Q: What does r2SCAN with HSE06 band edges give for Ni on Be's site in BaBe2Si2O7 (Pmn21) (in the growth that favours it most)?
A: The charge-state -4 formation energy (EF at the VB maximum) is 27.05 eV.

Task: estimate the r2SCAN with HSE06 band edges result for interstitial Se in LaSeF (P63/mmc) (in the growth that favours it most) (remark: further charges may be stable).
Answer: charge-state +2 formation energy (EF at the VB maximum) 1.25 eV, charge-state +1 formation energy (EF at the VB maximum) 1.90 eV and charge-state 0 formation energy (EF at the VB maximum) 2.42 eV

Task: estimate the r2SCAN with HSE06 band edges result for an As-for-Si substitution (As_Si) in BaSi7P10 (P1, #1) (Wyckoff site 1a, (x, y, z) = (0.41, 0.3, 0.74), atomic chemical potentials minimizing the defect formation energy).
Answer: charge-state +1 formation energy (EF at the VB maximum) 0.23 eV and charge-state 0 formation energy (EF at the VB maximum) 1.35 eV

Q: What does r2SCAN+rVV10 with HSE06 band edges give for the Mg interstitial (Mg_i) in 2H-WS2 (P6_3/mmc, #194) (optimal growth conditions for forming the defect) (remark: further charges may be stable)?
A: The charge-state +2 formation energy (EF at the VB maximum) is 0.88 eV, the charge-state +1 formation energy (EF at the VB maximum) is 2.11 eV and the charge-state 0 formation energy (EF at the VB maximum) is 3.57 eV.

Q: What does r2SCAN+rVV10 with HSE06 band edges give for N on S's site in LaSbS2Br2 (P21/c) (site 4e at 0.16 0.67 0.8, in the growth that favours it most)?
A: The charge-state +1 formation energy (EF at the VB maximum) is 2.41 eV, the charge-state 0 formation energy (EF at the VB maximum) is 3.10 eV and the charge-state -1 formation energy (EF at the VB maximum) is 3.79 eV.

Q: What does r2SCAN+rVV10 with HSE06 band edges give for a Cl-for-S substitution (Cl_S) in 4H-SnS2 (Wyckoff site 2a, (x, y, z) = (0, 0, 0.12), atomic chemical potentials minimizing the defect formation energy) (remark: further charges may be stable)?
A: The charge-state +1 formation energy (EF at the VB maximum) is -1.15 eV.

Task: estimate the r2SCAN with HSE06 band edges result for a F-for-O substitution (F_O) in ZrCa2O4 (Pbam, #55) (Wyck. 4h, x/a = 0.14, y/b = 0.81, z/c = 0.5, allowed chemical potentials that minimize the defect's E_f) (remark: further charges may be stable).
Answer: charge-state +1 formation energy (EF at the VB maximum) -3.77 eV and charge-state 0 formation energy (EF at the VB maximum) 1.07 eV

Q: What does r2SCAN+rVV10 with HSE06 band edges give for an Al-for-Zn substitution (Al_Zn) in Zn2HgSe3 (Cc, #9) (Wyckoff site 4a, (x, y, z) = (0.0, 0.42, 0.0), atomic chemical potentials minimizing the defect formation energy)?
A: The charge-state +1 formation energy (EF at the VB maximum) is -0.84 eV and the charge-state 0 formation energy (EF at the VB maximum) is 0.58 eV.

Q: What does r2SCAN with HSE06 band edges give for a S-site vacancy (V_S) in ordered ZnSe0.75S0.25 (R3m, #160) (optimal growth conditions for forming the defect) (remark: further charges may be stable)?
A: The charge-state +2 formation energy (EF at the VB maximum) is -0.52 eV, the charge-state +1 formation energy (EF at the VB maximum) is 1.19 eV, the charge-state 0 formation energy (EF at the VB maximum) is 2.03 eV, the charge-state -1 formation energy (EF at the VB maximum) is 4.39 eV and the charge-state -2 formation energy (EF at the VB maximum) is 6.58 eV.

Task: estimate the r2SCAN+rVV10 with HSE06 band edges result for the Li interstitial (Li_i) in 1T-PtS2 (P-3m1, #164) (optimal growth conditions for forming the defect).
Answer: charge-state +1 formation energy (EF at the VB maximum) -0.06 eV and charge-state 0 formation energy (EF at the VB maximum) 1.14 eV

Q: What does r2SCAN+rVV10 with HSE06 band edges give for a Sn-for-Bi substitution (Sn_Bi) in BiAgCa (P6_3mc, #186) (optimal growth conditions for forming the defect) (remark: Its formation energy is below zero at every Fermi level, so either the crystal takes up this defect in bulk, or a competing phase that would limit it isn't listed)?
A: The charge-state 0 formation energy (EF at the VB maximum) is -0.24 eV and the charge-state -1 formation energy (EF at the VB maximum) is -0.24 eV.

Q: What does r2SCAN+rVV10 with HSE06 band edges give for a Se-on-Ge antisite (Se_Ge) in cristobalite-like GeSe2 (I-42d, #122) (optimal growth conditions for forming the defect)?
A: The charge-state +2 formation energy (EF at the VB maximum) is 0.59 eV, the charge-state +1 formation energy (EF at the VB maximum) is 1.24 eV, the charge-state 0 formation energy (EF at the VB maximum) is 1.49 eV, the charge-state -1 formation energy (EF at the VB maximum) is 2.96 eV and the charge-state -2 formation energy (EF at the VB maximum) is 4.80 eV.

Q: What does r2SCAN with HSE06 band edges give for N on O's site in Ba2CaPd3O6 (Fmmm) (site 16m at 0 0.12 0.19, in the growth that favours it most)?
A: The charge-state 0 formation energy (EF at the VB maximum) is 3.01 eV and the charge-state -1 formation energy (EF at the VB maximum) is 4.47 eV.

Q: What does r2SCAN+rVV10 with HSE06 band edges give for a Mg-for-Al substitution (Mg_Al) in AlSr3Sb3 (Cmce, #64) (optimal growth conditions for forming the defect)?
A: The charge-state 0 formation energy (EF at the VB maximum) is 0.89 eV and the charge-state -1 formation energy (EF at the VB maximum) is 0.92 eV.

Task: estimate the r2SCAN with HSE06 band edges result for a Se-site vacancy (V_Se) in stannite ZnCu2GeSe4 (I-42m, #121) (optimal growth conditions for forming the defect) (remark: further charges may be stable).
Answer: charge-state 0 formation energy (EF at the VB maximum) 1.71 eV

Q: What does r2SCAN with HSE06 band edges give for a native Se interstitial (Se_i) in Hf2N2Se (P6_3/mmc, #194) (optimal growth conditions for forming the defect) (remark: further charges may be stable)?
A: The charge-state +3 formation energy (EF at the VB maximum) is 5.28 eV, the charge-state +2 formation energy (EF at the VB maximum) is 5.01 eV, the charge-state +1 formation energy (EF at the VB maximum) is 5.73 eV and the charge-state 0 formation energy (EF at the VB maximum) is 6.32 eV.

Q: What does r2SCAN+rVV10 with HSE06 band edges give for interstitial O in MgMoTeO6 (P21212) (in the growth that favours it most)?
A: The charge-state 0 formation energy (EF at the VB maximum) is 2.48 eV, the charge-state -1 formation energy (EF at the VB maximum) is 5.22 eV and the charge-state -2 formation energy (EF at the VB maximum) is 7.16 eV.

Q: What does r2SCAN+rVV10 with HSE06 band edges give for a native Se interstitial (Se_i) in Pd3Rb2Se4 (Fddd, #70) (optimal growth conditions for forming the defect) (remark: further charges may be stable)?
A: The charge-state 0 formation energy (EF at the VB maximum) is 1.39 eV, the charge-state -1 formation energy (EF at the VB maximum) is 3.07 eV and the charge-state -2 formation energy (EF at the VB maximum) is 5.14 eV.

Task: estimate the r2SCAN with HSE06 band edges result for a Se-on-Ga antisite (Se_Ga) in Ga2SiSe (I-42d, #122) (optimal growth conditions for forming the defect).
Answer: charge-state +3 formation energy (EF at the VB maximum) 3.46 eV, charge-state +2 formation energy (EF at the VB maximum) 2.87 eV, charge-state +1 formation energy (EF at the VB maximum) 2.51 eV, charge-state 0 formation energy (EF at the VB maximum) 2.66 eV and charge-state -1 formation energy (EF at the VB maximum) 3.18 eV

Task: estimate the r2SCAN with HSE06 band edges result for a Mg-for-Ga substitution (Mg_Ga) in GaZnAsS (R3m, #160) (optimal growth conditions for forming the defect).
Answer: charge-state 0 formation energy (EF at the VB maximum) 1.73 eV and charge-state -1 formation energy (EF at the VB maximum) 1.77 eV

Q: What does r2SCAN with HSE06 band edges give for a Nd-site vacancy (V_Nd) in Bi2NdO4Br (P4/mmm, #123) (optimal growth conditions for forming the defect) (remark: further charges may be stable)?
A: The charge-state +3 formation energy (EF at the VB maximum) is 4.61 eV, the charge-state +2 formation energy (EF at the VB maximum) is 4.32 eV, the charge-state +1 formation energy (EF at the VB maximum) is 5.26 eV, the charge-state 0 formation energy (EF at the VB maximum) is 6.22 eV, the charge-state -1 formation energy (EF at the VB maximum) is 7.29 eV and the charge-state -2 formation energy (EF at the VB maximum) is 7.50 eV.

Task: estimate the r2SCAN with HSE06 band edges result for interstitial Ga in Sc3GaO6 (R-3) (in the growth that favours it most) (remark: further charges may be stable).
Answer: charge-state +3 formation energy (EF at the VB maximum) -6.33 eV, charge-state +2 formation energy (EF at the VB maximum) -2.06 eV and charge-state +1 formation energy (EF at the VB maximum) 1.21 eV

Q: What does r2SCAN+rVV10 with HSE06 band edges give for a F-for-Se substitution (F_Se) in In4CdP4Se (R3m, #160) (optimal growth conditions for forming the defect) (remark: further charges may be stable)?
A: The charge-state +1 formation energy (EF at the VB maximum) is 0.21 eV and the charge-state -1 formation energy (EF at the VB maximum) is 2.27 eV.

Task: estimate the r2SCAN with HSE06 band edges result for Ti vacancy in Mg2TiO4 (P4122) (in the growth that favours it most) (remark: further charges may be stable).
Answer: charge-state -2 formation energy (EF at the VB maximum) 10.98 eV, charge-state -3 formation energy (EF at the VB maximum) 13.58 eV and charge-state -4 formation energy (EF at the VB maximum) 16.91 eV

Task: estimate the r2SCAN with HSE06 band edges result for a native Ge interstitial (Ge_i) in GeS2 (I-42d, #122) (optimal growth conditions for forming the defect).
Answer: charge-state +4 formation energy (EF at the VB maximum) -1.28 eV, charge-state +3 formation energy (EF at the VB maximum) -1.44 eV, charge-state +2 formation energy (EF at the VB maximum) -1.57 eV, charge-state +1 formation energy (EF at the VB maximum) 0.81 eV, charge-state 0 formation energy (EF at the VB maximum) 2.07 eV and charge-state -1 formation energy (EF at the VB maximum) 4.85 eV

Q: What does r2SCAN+rVV10 with HSE06 band edges give for a Li-for-Cd substitution (Li_Cd) in zinc-blende CdSe (F-43m, #216) (optimal growth conditions for forming the defect)?
A: The charge-state +1 formation energy (EF at the VB maximum) is 1.26 eV, the charge-state 0 formation energy (EF at the VB maximum) is 1.07 eV and the charge-state -1 formation energy (EF at the VB maximum) is 1.16 eV.

Task: estimate the r2SCAN with HSE06 band edges result for a Mn-for-Al substitution (Mn_Al) in β-Al2Ca3N4 (optimal growth conditions for forming the defect).
Answer: charge-state +4 formation energy (EF at the VB maximum) -1.58 eV, charge-state +3 formation energy (EF at the VB maximum) -1.98 eV, charge-state +2 formation energy (EF at the VB maximum) -1.90 eV, charge-state -1 formation energy (EF at the VB maximum) 3.17 eV and charge-state -2 formation energy (EF at the VB maximum) 7.27 eV

Task: estimate the r2SCAN with HSE06 band edges result for the Li interstitial (Li_i) in TeO3 (R-3c, #167) (chemical potential limit: equilibrium with host decomposition phases).
Answer: charge-state +1 formation energy (EF at the VB maximum) -2.36 eV and charge-state 0 formation energy (EF at the VB maximum) 0.53 eV

Q: What does r2SCAN with HSE06 band edges give for a Be-for-B substitution (Be_B) in Sr7ZrB6O18 (R-3, #148) (optimal growth conditions for forming the defect)?
A: The charge-state +1 formation energy (EF at the VB maximum) is 1.86 eV, the charge-state 0 formation energy (EF at the VB maximum) is 2.50 eV and the charge-state -1 formation energy (EF at the VB maximum) is 4.00 eV.

Q: What does r2SCAN with HSE06 band edges give for Sm on Ba's site in BaGeTeO6 (P312) (in the growth that favours it most)?
A: The charge-state +1 formation energy (EF at the VB maximum) is -1.96 eV and the charge-state -1 formation energy (EF at the VB maximum) is 6.87 eV.

Q: What does r2SCAN with HSE06 band edges give for an O-site vacancy (V_O) in SrSc2Se4O12 (P-1, #2) (2i site at (0.15, 0.65, 0.9), under the growth conditions most favorable for the defect) (remark: further charges may be stable)?
A: The charge-state +2 formation energy (EF at the VB maximum) is -2.52 eV, the charge-state +1 formation energy (EF at the VB maximum) is -0.56 eV and the charge-state 0 formation energy (EF at the VB maximum) is 1.93 eV.

Task: estimate the r2SCAN with HSE06 band edges result for a Li-on-Ta antisite (Li_Ta) in Ta3LiO8 (C2/c, #15) (Wyckoff site 8f, x = 0.24, y = 0.09, z = 0.75, optimal growth conditions for forming this defect).
Answer: charge-state +4 formation energy (EF at the VB maximum) 1.38 eV, charge-state +3 formation energy (EF at the VB maximum) 1.61 eV, charge-state +2 formation energy (EF at the VB maximum) 3.18 eV, charge-state +1 formation energy (EF at the VB maximum) 4.24 eV, charge-state -1 formation energy (EF at the VB maximum) 7.29 eV and charge-state -2 formation energy (EF at the VB maximum) 9.28 eV